- Zn10Cu6Ir in P-31m: r²SCAN states at the Fermi level 0.31 per eV per atom
- PbF3 in Fm-3m, (111) surface plane: r2SCAN+rVV10 surface energy 0.43 J/m²
- YAM (YAM), native Y interstitial (Y(i)): HSE (remark: further charges may be stable) transition level above valence band (+3/+2) 4.79 eV, transition level below conduction band (+3/+2) 1.24 eV, transition level above valence band (+2/+1) 4.93 eV, transition level below conduction band (+2/+1) 1.10 eV, transition level above valence band (+1/0) 5.21 eV, transition level below conduction band (+1/0) 0.83 eV
- La3Ni6Rh2Pt in R-3m: r²SCAN volume 16.3 Å³ per atom
- YK3Sb2O6 in P-3m1: r²SCAN distance to the next valence band 0.55 eV
- Ti3NiBi in P21/m: r²SCAN nearest neighbours (Ni–Ni) 2.40 Å, nearest neighbours (Ti–Ni) 2.40 Å, nearest neighbours (Ti–Bi) 2.85 Å
- barium hexagallate in P6_3/mmc: r2SCAN+rVV10 formation energy -2.24 eV per atom
- IrSc7Br12 in R-3: r2SCAN+rVV10 nearest neighbours (Sc–Ir) 2.51 Å, nearest neighbours (Sc–Br) 2.67 Å
- AgRuCa2N in P4/mmm: r²SCAN mean Bader charge (Ca) 1.38 e, mean Bader charge (Ru) -0.27 e, mean Bader charge (Ag) -1.03 e, mean Bader charge (N) -1.46 e
- Bi3Y4Te in I4/mmm: r2SCAN+rVV10 volume 30.6 Å³ per atom
- CdSe in Fm-3m, -2% biaxial strain in the (001) plane: HSE (remark: doubtful) calculated band gap 0.38 eV [experimental value: unstrained CdSe (hexagonal, P63mc): band gap 1.74 eV]
- Pb3Si4 in R-3m: GGA-PBEsol density of states within about 0.4 eV of the Fermi level 0.158 states/eV per atom, shear modulus (Hill average) 26.82 GPa, Young's modulus (Hill average) 68.29 GPa, elastic constant C11 89.92 GPa, elastic constant C12 34.09 GPa, elastic constant C13 26.80 GPa
- amorphous Al2O3, holes trapped by the film itself, mean over sites: HSE (remark: this method failed its lab check; a learned potential made the glass) transition level above valence band (+2/+1) 0.29 eV, transition level below conduction band (+2/+1) 5.18 eV, transition level above valence band (+1/0) 0.62 eV, transition level below conduction band (+1/0) 4.85 eV, transition level above valence band (+2/0) 0.45 eV, transition level below conduction band (+2/0) 5.01 eV
- diamond cubic Si in Fd-3m, Ga on Si's site next to S on Si's site: HSE net spin moment (charge +1) 0 μB, net spin moment (charge 0) 1 μB
- W3Nb3Ge2Si in P-62m: GGA-PBEsol elastic constant C33 327.1 GPa, elastic constant C44 139.6 GPa, Poisson's ratio (Hill average) 0.290, longitudinal speed of sound in a polycrystal 5.727 km/s, transverse speed of sound in a polycrystal 3.112 km/s, elastic Debye temperature 414.3 K
- Pd13V2 in P-1: r²SCAN net magnetic moment 0.00 μB per atom